Computed values

formula  space group  functional  ω<sub>p</sub> [eV]  root-mean-square Fermi velocity [×10⁵ m/s]  product of resistivity and mean free path [×10⁻¹⁶ Ω m²]  plasma frequency along the direction where it is lowest [eV]  largest intraband plasma frequency [eV]  product of bulk resistivity and mean free path (ρ<sub>0λ</sub>) along the optimal axis [×10⁻¹⁶ Ω m²]
hexagonal Ga3 Mg3 Ru2  P-62m  r2SCAN  4.12  4.59  14.2  3.97  4.40  11.8